formula	symmetry	method	remark	result
V3W2	R-3m	GGA-PBEsol	-	unit cell volume (hexagonal axes, Z = 3) 210.2 Å³; volume per atom 14.02 Å³
In4P2BiSb	Pmm2	PET-OMat-S (machine-learned potential)	-	unit cell volume 256.5 Å³; number of formula units Z 1; volume per atom 32.06 Å³
trigonal Cu2InGaO4	No. 164	SevenNet-l3i5+D3(BJ) (machine-learned potential)	-	unit cell volume 99.58 Å³; number of formula units Z 1
orthorhombic CsSr2SbO5	No. 71	MACE-MPA-0 (machine-learned potential)	-	unit cell volume (Z = 2) 307.1 Å³
alpha-gallium sesquioxide	-	SevenNet-0 (machine-learned potential)	-	unit cell volume (hexagonal axes) 301.6 Å³; number of atoms in the cell 30
titanium(III) nitride	-	WC	-	unit cell volume 74.75 Å³; number of formula units Z 4
cubic spinel zinc orthogermanate	No. 227	GGA-PBEsol	-	unit cell volume (56 atoms) 581.2 Å³
monoclinic Nb2AsP	No. 7	GGA-PBE	-	unit cell volume 134.6 Å³; number of formula units Z 2
monoclinic Zr7Zn2Te2	No. 12	r²SCAN	-	unit cell volume (Z = 2) 469.7 Å³; volume per atom 21.35 Å³
Hf2ZrVN4	P4mm	GGA-PBEsol	not the ground state	unit cell volume (8 atoms) 87.68 Å³
ε-hafnium(II) hydride	-	GGA-PBEsol	-	unit cell volume (6 atoms) 50.63 Å³
hexagonal SrPdSb	No. 187	r²SCAN-L	-	unit cell volume (3 atoms) 81.65 Å³; volume per atom 27.22 Å³
fluorite-type PtAl2	Fm-3m	r²SCAN	-	unit cell volume 205.8 Å³; number of atoms in the cell 12
rhombohedral Th2V2Fe15	No. 166	r²SCAN	-	unit cell volume (hexagonal axes, Z = 3) 814.0 Å³; volume per atom 14.28 Å³
zircon-type scandium orthovanadate	-	GGA-PBEsol	-	unit cell volume 278.7 Å³; number of formula units Z 4; volume per atom 11.61 Å³
B2 barium monotelluride	-	GGA-PBEsol	-	unit cell volume 72.12 Å³; number of atoms in the cell 2
monoclinic trizinc diborate	No. 15	r²SCAN	-	unit cell volume 979.4 Å³; number of formula units Z 8
SrMnO3	P63/mmc	r²SCAN	-	unit cell volume 124.5 Å³; number of atoms in the cell 10
tetragonal Sc2Ag2Cu2InGa	No. 115	vdW-DF3-opt1	-	unit cell volume 132.2 Å³; number of formula units Z 1
tetragonal NaLiSe	No. 131	TPSS	-	unit cell volume 136.8 Å³; number of atoms in the cell 6
pyrochlore scandium digermanate	-	GGA-PBEsol	-	unit cell volume (88 atoms) 887.4 Å³; volume per atom 10.08 Å³
hexagonal Nb4GeSiN2	No. 187	r²SCAN	-	unit cell volume 111.3 Å³; number of formula units Z 1; volume per atom 13.92 Å³
orthorhombic NaLiNiH5	No. 47	r²SCAN	-	unit cell volume (8 atoms) 72.72 Å³
Pb2CGe	P-4m2	GGA-PBE	-	unit cell volume (4 atoms) 103.6 Å³